[HISS] stannite Cu2GeHgTe4 (I-42m) (remark: doubtful): electron effective mass = 0.16 mₑ
[rigid-ion Morse (force field)] ordered Ge0.5Si0.5O2 (I41md), under uniaxial strain of -1% in the [110] direction: mean atomic volume = 8.9 Å^3/atom
[rigid-ion Morse (force field)] BaZnO2 (barium zincate) (P3121), under uniaxial strain of -1% in the [1-100] direction: strain energy per atom = 0.388 meV atom⁻¹, applied uniaxial stress (σ > 0 for tension) = -0.711 GPa
[r²SCAN] Y3Al5S12 (Ia-3d): me* (DOS) = 0.64 mₑ, effective density of states for electrons at T = 300 K = 1.3e+19 cm⁻³, energy difference between the first and second conduction bands = 0.19 eV, effective mass of a hole (m*h) = 2.3 mₑ, density of states effective mass of holes = 6.2 mₑ, valence-band effective DOS at 300 K = 3.9e+20 cm⁻³
[r²SCAN+rVV10] alpha-NbO2 (I41/a): atomization energy per atom = 6.99 eV atom⁻¹; vs expt.: cohesive energy 6.9272 eV per atom (tetragonal, 0 K)
[HSE06] Ga2SbSe4 (P4/nnc), I-on-Se substitution: (+1/−3) thermodynamic transition level above the valence band edge = 1.79 eV, (+1/−3) thermodynamic transition level below the conduction band edge = 0.69 eV
[r²SCAN] Ge2Ni5Sr (Immm): electric field gradient (EFG) Vzz at strontium nuclei = -1.83 ×10²¹ V/m², Sr quadrupolar asymmetry parameter ηQ = 0.34, magnitude of the Sr quadrupole coupling constant = 13.5 MHz, highest-frequency Sr NQR line = 2.23 MHz, electric field gradient (EFG) Vzz at germanium nuclei = 5.09 ×10²¹ V/m², Ge quadrupolar asymmetry parameter ηQ = 0.40
[r²SCAN+rVV10 with HSE06 band edges] CaTiO3(100) with a NaCl(110) overlayer, lattice match 3: valence band discontinuity ΔEv (positive if higher in NaCl) = -1.28 eV, conduction band discontinuity ΔEc (positive if higher in NaCl) = 1.48 eV